DFT results

1. LaHfPd4Al2 (#187): DFT (r2SCAN) DOS(EF) (with SOC) 0.68 per eV per atom
2. La2IrCuC (#123): DFT (r2SCAN) DOS(EF) (with SOC) 0.36 per eV per atom, cohesive energy Ec including the spin-orbit interaction 5.54 eV/atom
3. Ti5Ir6Cu (Immm): DFT (r2SCAN) DOS(EF) (with SOC) 0.57 per eV per atom, cohesive energy Ec including the spin-orbit interaction 6.29 eV/atom
4. Ca2Rh4GaSn3 (#115): DFT (r2SCAN) DOS(EF) (with SOC) 0.47 per eV per atom
5. TiIr2Al3 (#26): DFT (r2SCAN) DOS(EF) (with SOC) 0.22 per eV per atom, cohesive energy Ec including the spin-orbit interaction 5.55 eV/atom
6. La2Au4SnBi (P-3m1): DFT (r2SCAN) DOS(EF) (with SOC) 0.38 per eV per atom